First-principles data

With PBEsol, we obtain for Zn3CdSO3 (Pm, #6) a conventional cell volume (8 atoms) of 117.9 Å³.
With r²SCAN, we obtain for MgCaSi (P6_3mc, #186) a volume of the unit cell of 137.1 Å³, a number of atoms in the cell of 6 and a volume per atom of 22.85 Å³.
Calculations on MgAgPdPt (Pmmm, #47) with r²SCAN yield a unit-cell volume of 63.05 Å³, a number of atoms in the cell of 4 and a volume per atom of 15.76 Å³.
Calculations on Zn3Ni2Ti3 (P-62m, #189) with r²SCAN yield a cell volume of 114.0 Å³ and a number of formula units Z of 1.
Calculations on Sc3In3WO12 (R3) with HSE06 yield a cell volume V (hexagonal axes, Z = 3) of 676.0 Å³ and a volume per atom of 11.86 Å³.
With PET-OMAD-S (machine-learned potential), we obtain for Si7C (P-43m, #215) a conventional cell volume of 137.5 Å³ and a number of formula units Z of 1.
With PBEsol, we obtain for RbCuSe (P63/mmc) a cell volume (Z = 2) of 152.4 Å³.
With LDA, we obtain for monoclinic GaInO3 a unit cell volume (Z = 4) of 243.1 Å³.
With r2SCAN+rVV10, we obtain for Cd2AlSbCl4 (I41/a) a unit cell volume (32 atoms) of 948.8 Å³.
Calculations on SnAg2Cl4 (Fmm2, #42) with r2SCAN+rVV10 yield a volume of the unit cell of 667.5 Å³ and a number of atoms in the cell of 28.
With PBEsol, we obtain for Cu2NaK3As2 (Pm, #6) a unit cell volume of 204.6 Å³ and a number of formula units Z of 1.
Calculations on IrK2H7 (C2/c, #15) with r²SCAN yield a conventional cell volume of 544.8 Å³, a number of atoms in the cell of 40 and a volume per atom of 13.62 Å³.